{"formula": "Na2CaMoO4", "sg": "No. 31", "case": "double counting: following, bands: pbesol, kelvin: 600", "xc": "PBEsol+DMFT at 600 K, paramagnetic", "paramagnetic DFT+DMFT gap [eV]": 1.1, "largest long-lived local moment of the paramagnet along a single axis from dynamical mean-field theory [μ_B]": 1.81, "largest instantaneous local magnetic moment along one axis from DMFT [μ_B]": 2.17}
{"formula": "Ag2GeTe2Se", "sg": "No. 36", "xc": "HSE06", "calculated Eg^dir [eV]": 0.71}